Task: estimate the HSE06 + spin-orbit coupling result for electrons in Zn3Te2Se in Cc.
Answer: highest power factor over relaxation time (300 K) 1.4 ×10¹⁰ W/(m K² s), highest power factor over relaxation time (600 K) 4.9 ×10¹⁰ W/(m K² s) and highest power factor over relaxation time (900 K) 17 ×10¹⁰ W/(m K² s)

Task: estimate the r²SCAN + spin-orbit coupling result for conduction electrons in SnS (tin monosulfide) in Cmc21.
Answer: highest power factor over relaxation time (with a coefficient of at least 100 microvolt per K, 300 K) 4.1 ×10¹⁰ W/(m K² s) and highest power factor over relaxation time (with a coefficient of at least 100 microvolt per K, 600 K) 46 ×10¹⁰ W/(m K² s)

Task: estimate the r²SCAN + spin-orbit coupling result for conduction electrons in Se3Si2Te in Cm.
Answer: highest power factor over relaxation time (with a coefficient of at least 100 microvolt per K, 600 K) 10 ×10¹⁰ W/(m K² s) and highest power factor over relaxation time (with a coefficient of at least 100 microvolt per K, 900 K) 23 ×10¹⁰ W/(m K² s)

Q: What does HSE06 + spin-orbit coupling give for free holes in Be2SeTe in P-4m2?
A: The highest power factor over relaxation time (with a coefficient of at least 100 microvolt per K, 300 K) is 3.6 ×10¹⁰ W/(m K² s), the highest power factor over relaxation time (with a coefficient of at least 100 microvolt per K, 600 K) is 19 ×10¹⁰ W/(m K² s) and the highest power factor over relaxation time (with a coefficient of at least 100 microvolt per K, 900 K) is 41 ×10¹⁰ W/(m K² s).